Simulation summary

## indium sulfide in No. 11
r²SCAN results
electron mass 5° off the ab-plane normal: 0.20 m₀
conduction-band effective mass along b: 0.23 m₀
electron effective mass m_e* at 5° from a: 0.26 m₀

## K2PbMgO4 in No. 10
r²SCAN results
electron effective mass m_e* at 7° from a: 0.32 m₀
conduction-band effective mass along b: 0.38 m₀
electron mass 7° off the ab-plane normal: 0.54 m₀

## Cs2CePuSe4 in No. 10
r2SCAN+rVV10 results
electron effective mass m_e* at 2° from a: 19 m₀
conduction-band effective mass along b: 48 m₀

## ZnCrPuO6 in No. 163
r²SCAN results
effective mass of conduction electrons within the a–b plane: 9.7 m₀
m_e*[001]: 17 m₀